First-principles data

| Formula | Space group | Case | Method | Remark | Formation energy with Fermi level in mid gap [eV] |
|---|---|---|---|---|---|
| InGa$_{2}$Te$_{3}$ | C2/m | Sb$_{\mathrm{Te}}$, site 4i at 0.16 0 0.69, in the growth that favours it most | r2SCAN+rVV10 with HSE06 band edges | - | 0.26 |
| Lu4Hf3O12 | P-1 | Cl on O's site, site 2i at 0.41 0.58 0.18, in the growth that favours it most | r2SCAN with HSE06 band edges | further charges may be stable | 1.14 |
| 1T-titanium disulphide | - | Ti$_{\mathrm{i}}$, in the growth that favours it most | r2SCAN+rVV10 with HSE06 band edges | further charges may be stable; Its formation energy is below zero at every Fermi level, so either the crystal takes up this defect in bulk, or a competing phase that would limit it isn't listed | -1.71 |
| tetragonal silicon(IV) sulfide | I$\bar{4}$2d | F$_{\mathrm{S}}$, in the growth that favours it most | r2SCAN with HSE06 band edges | - | 1.65 |